Within r²SCAN, Fe2Pd8Ir (C2/m) is found to have an avg. NN distance at the Ir site (12 neighbors) of 2.765 angstrom.